Calculated properties

[PET-OMat-S (machine-learned potential)] orthorhombic NaCrF3 [Cmcm]: cell volume = 256.6 Å³, number of atoms in the cell = 20, volume per atom = 12.83 Å³
[PET-MAD-S 1.6 (machine-learned potential)] monoclinic Tl6SePo2 [C2/m]: cell volume V = 705.2 Å³, number of atoms in the cell = 18